Calculated properties

Cu5Co4 (I4/mmm) by PBEsol+DMFT -> coefficient of the T-linear term in the electronic heat capacity 172.08 mJ/(mol K²)